Computed values

At the r2SCAN+rVV10 level, AgMgIn4Se8 (space group R3m) shows a Se 4p-band center vs. EF (occupied states) of -2.21 eV.
According to r2SCAN+rVV10, PaSb2 (space group P4/nmm, tetragonal) has a Sb 5p-band center vs. EF (occupied states) of -2.94 eV.
At the r2SCAN+rVV10 level, Ba5La3S8 (space group R-3m) shows a S 3p-band center vs. EF (occupied states) of -4.07 eV.
At the r2SCAN+rVV10 level, Y6Bi3Sb2Te (space group C2/m, monoclinic) shows a Te 5p-band center vs. EF (occupied states) of -4.26 eV.
According to r2SCAN, CuMnHfS4 (space group Imma, orthorhombic) has a S 3p-band center vs. EF (occupied states) of -3.57 eV.
At the r2SCAN+rVV10 level, SnTe5 (space group C2/m, monoclinic) shows a Te 5p-band center vs. EF (occupied states) of -2.61 eV.
According to r2SCAN, Li4MnPu3Se8 (space group R-3m, rhombohedral) has a Se 4p-band center vs. EF (occupied states) of -2.63 eV.
At the r2SCAN level, YHfNi2As2 (space group P63/mmc) shows an As 4s-band center vs. EF (occupied states) of -11.99 eV, a 4p orbital population per As atom (occupied states) of 3.9 and an As 4p-band center vs. EF (occupied states) of -4.06 eV.
According to r2SCAN, Y6CTe3S2 (space group C2/m, monoclinic) has a Te 5p-band center vs. EF (occupied states) of -3.85 eV, a 3p orbital population per S atom (occupied states) of 4.6 and a S 3p-band center vs. EF (occupied states) of -5.36 eV.
According to r2SCAN, NaRhUSe3 (space group Cmcm, orthorhombic) has a Se 4p-band center vs. EF (occupied states) of -3.22 eV.
At the r2SCAN+rVV10 level, Ag2MnAlTe4 (space group I-4, tetragonal) shows a Te 5s-band center vs. EF (occupied states) of -11.13 eV, a 5p orbital population per Te atom (occupied states) of 4.6 and a Te 5p-band center vs. EF (occupied states) of -2.52 eV.
According to r2SCAN+rVV10, La8P3Se5 (space group R-3m, rhombohedral) has a Se 4p-band center vs. EF (occupied states) of -4.19 eV.
At the r2SCAN level, La2CS (space group R-3m, rhombohedral) shows a S 3p-band center vs. EF (occupied states) of -3.28 eV.
According to r2SCAN, RhGaSb (space group F-43m, cubic) has a Sb 5s-band center vs. EF (occupied states) of -9.94 eV, a 5p orbital population per Sb atom (occupied states) of 3.0 and a Sb 5p-band center vs. EF (occupied states) of -3.96 eV.
According to r2SCAN, MnTa4C2S4 (space group P2/m) has a S 3p-band center vs. EF (occupied states) of -4.76 eV.
According to r2SCAN+rVV10, CoInSn2Te (space group P4/mmm, tetragonal) has a Sn 5s-band center vs. EF (occupied states) of -7.12 eV, a 5p orbital population per Sn atom (occupied states) of 2.2, a Sn 5p-band center vs. EF (occupied states) of -3.50 eV, a 5s orbital population per Te atom (occupied states) of 1.8, a Te 5s-band center vs. EF (occupied states) of -10.89 eV and a 5p orbital population per Te atom (occupied states) of 4.4.